First-principles data

Li12Zn3Al3Sn2 (R3m, no. 160) / DFT-PBEsol / formation energy: -0.28 eV per atom
Cs4UO5 (I4, no. 79) / DFT-PBEsol / formation energy: -2.21 eV per atom
MgNiGe (P4/nmm, no. 129) / DFT-r2SCAN / formation energy: -0.34 eV per atom
La2MnAs2Se (Pmmn) / DFT-r2SCAN / formation energy: -1.57 eV per atom
ScGaAlN3 (I4mm, no. 107) / DFT (LDA) (remark: doubtful: it includes the strain energy of another functional's geometry) / formation energy: -1.39 eV per atom
CuZnP (F-43m, no. 216) / PET-OMat-S (machine-learned potential) / formation energy: -0.08 eV per atom
BaZnI4 (I41/a) / r2SCAN+rVV10 / formation energy: -1.35 eV per atom
Ba3TlN (Pnma, no. 62) / DFT-r2SCAN / formation energy: -0.53 eV per atom
chromic arsenate (Imma, no. 74) / r2SCAN+U / formation energy: -1.82 eV per atom [measured: CrAsO4 (phase not stated): formation enthalpy = -1062.1 kJ/mol (298.15 K)]
CsNaAc2O4 (P63/mmc, no. 194) / DFT-r2SCAN / formation energy: -2.73 eV per atom
Li2CaPbO4 (I-42m, no. 121) / DFT-r2SCAN (remark: doubtful: it includes the strain energy of another functional's geometry) / formation energy: -2.01 eV per atom
manganese(III) arsenate (P21/c, no. 14) / r2SCAN+U / formation energy: -1.65 eV per atom